hexagonal YCuC (space group No. 194)
functional: r²SCAN
net magnetic moment μ: 0.0 μ_B/atom

cubic SrPtB (space group No. 198)
functional: r²SCAN
net magnetic moment μ: 0.0 μ_B/atom

trigonal NbMoCN (space group No. 156)
functional: r²SCAN
net magnetic moment μ: 0.0 μ_B/atom

tetragonal LiSr2AgN2 (space group No. 136)
functional: r²SCAN
net magnetic moment μ: 0.0 μ_B/atom

RbGd2F7 (space group C2/m)
functional: PBE
net magnetic moment μ: 0.0 μ_B/atom

BiTe2S (space group Cmcm)
functional: optB86b-vdW
net magnetic moment μ: 0.0 μ_B/atom

trigonal NaSrAu2Sb2 (space group No. 164)
functional: r2SCAN+rVV10
net magnetic moment μ: 0.0 μ_B/atom

monoclinic (H3O)Cl3 (space group No. 8)
functional: r2SCAN+D4
net magnetic moment μ: 0.0 μ_B/atom